According to r²SCAN, Al18V2Mg3 in Fd-3m, #227 has a CV,m at 50 K of 64 J/(mol K), a CV,m at 100 K of 248 J/(mol K), a CV,m at 200 K of 444 J/(mol K), a CV,m at 298 K of 508 J/(mol K), a CV,m at 600 K of 557 J/(mol K) and a CV,m at 1000 K of 568 J/(mol K).
According to r2SCAN+rVV10, stannite MnCu2GeTe4 has a CV,m at 50 K of 83.2 J/(mol K), a CV,m at 100 K of 146.4 J/(mol K), a CV,m at 200 K of 183.2 J/(mol K), a CV,m at 298 K of 192.0 J/(mol K), a CV,m at 600 K of 197.6 J/(mol K) and a CV,m at 1000 K of 199.2 J/(mol K).
At the r²SCAN level, Si2BP in I-42d, #122 shows a CV,m at 50 K of 4.0 J/(mol K), a CV,m at 100 K of 20.0 J/(mol K), a CV,m at 200 K of 51.2 J/(mol K), a CV,m at 298 K of 69.6 J/(mol K), a CV,m at 600 K of 90.0 J/(mol K) and a CV,m at 1000 K of 96.0 J/(mol K).
At the r2SCAN+U level, Mg3VO4 in P2/c shows a CV,m at 50 K of 4.8 J/(mol K), a CV,m at 100 K of 36.0 J/(mol K), a CV,m at 200 K of 110.4 J/(mol K), a CV,m at 298 K of 148.8 J/(mol K), a CV,m at 600 K of 184.8 J/(mol K) and a CV,m at 1000 K of 194.4 J/(mol K).